Simulation summary

| Formula | Symmetry | System | Functional | Result |
|---|---|---|---|---|
| Rb2NaCmBr6 | Fm-3m | - | r2SCAN+rVV10 | ΔE_hull 52 meV atom⁻¹; cohesive energy Ec 3.56 eV atom⁻¹; volumetric mass density 4.29 g cm⁻³; total moment μ_tot 7 μB per formula unit; formation energy with SOC -1.965 eV atom⁻¹ |
| NiV2S5 | Cmcm | - | hybrid DFT (HSE06) | calculated band gap Eg 0.0 eV |
| PbGe(BO3)2 | R-3 | - | DFT (r2SCAN) | B–O nearest-neighbor distance 1.38 Å; Ge–O nearest-neighbor distance 1.89 Å; Pb–O nearest-neighbor distance 2.57 Å |
| La2CoCrO6 | R-3 | at 300 kelvin | r2SCAN+U | κL along a in a single 100 nm grain 2.9 W/(m·K); phonon thermal conductivity in the b direction inside one 100 nm grain 2.9 W/(m·K); intragranular κ_lat along the c axis (grain size 100 nm) 3.7 W/(m·K) |
| K2MnBr4Cl2 | I4/mmm | - | r2SCAN+SOC | manganese orbital moment m_orb for S ∥ c 0.047 μB; orbital moment μL of Mn with magnetisation parallel to [110] 0.017 μB; orbital moment μL of Br with magnetisation parallel to [110] 0.007 μB |
| La5Sn | C2/m | - | DFT (r2SCAN) | worst-axis ρ0λ 19.3 ×10⁻¹⁶ Ω m² |
| Rb3BaCe2S6 | C2/m | - | r2SCAN+rVV10 | total magnetic moment per atom 0.0 μ_B/atom |
| Mn | I-43m | - | DFT (r2SCAN) | total magnetic moment per atom 0.4 μ_B/atom |